First-principles data

| crystal | space group | theory | result |
|---|---|---|---|
| tetrataenite (NiFe) | - | MEAM (force field) | unit cell volume 23.02 Å³; number of atoms in the cell 2 |
| trigonal Ga1 N2 Y1 | P3m1, trigonal | PET-OMAD-S (machine-learned potential) | cell volume V (Z = 1) 58.53 Å³ |
| orthorhombic Ge1 Nb2 Si1 Ta1 | Pmc2<sub>1</sub>, orthorhombic | r2SCAN | unit cell volume 323.6 Å³; number of formula units Z 4; volume per atom 16.18 Å³ |
| monoclinic Cr1 Cu2 Na2 Te4 | C2/m, monoclinic | PET-OMat-S (machine-learned potential) | cell volume V (18 atoms) 441.6 Å³; volume per atom 24.53 Å³ |